With a fit to the RPA's screening (on r2SCAN's bands), we obtain for Ca2AsCl in R-3m, no. 166 an inverse screening length of 1.21 Å⁻¹.
Calculations on Cs2TeSe2 in Cmc21, no. 36 with a fit to the RPA's screening (on r2SCAN's bands) yield an inverse screening length of 1.12 Å⁻¹.
With a fit to the RPA's screening (on r2SCAN's bands), we obtain for Cs4AgH3 in Pm-3m an inverse screening length of 1.01 Å⁻¹.
Calculations on KNaCl2 in I41/amd, no. 141 with a fit to the RPA's screening (on r2SCAN's bands) yield an inverse screening length of 1.27 Å⁻¹.